Simulation summary

## Magnéli phase V4O7
r2SCAN results
computed band gap in the semiconducting spin channel: 3.60 eV

## KPu4Cl12 (Im-3, cubic)
r²SCAN+U results
computed band gap in the semiconducting spin channel: 6.14 eV

## YbPu(BO3)2 (R-3)
r2SCAN results
computed band gap in the semiconducting spin channel: 3.60 eV

## Am2O2I (C2/m, monoclinic)
r2SCAN results
computed band gap in the semiconducting spin channel: 4.00 eV

## KFeTiSe3 (P2_1/m, monoclinic)
r2SCAN results
computed band gap in the semiconducting spin channel: 0.44 eV

## K4FeSe4 (P4_2/nmc, tetragonal)
r²SCAN+rVV10 results
computed band gap in the semiconducting spin channel: 1.44 eV

## Ba2EuReO6 (I4/m)
r2SCAN results
computed band gap in the semiconducting spin channel: 3.08 eV

## cubic PbMn7O12
r²SCAN+U results
computed band gap in the semiconducting spin channel: 3.23 eV

## NaAmSe2 (R-3m, rhombohedral)
r²SCAN+rVV10 results
computed band gap in the semiconducting spin channel: 3.38 eV

## Mn3Nb(PO4)6 (R3, rhombohedral)
r²SCAN+U results
computed band gap in the semiconducting spin channel: 2.49 eV

## KEu2MoO6 (C2/m, monoclinic)
r2SCAN results
computed band gap in the semiconducting spin channel: 3.00 eV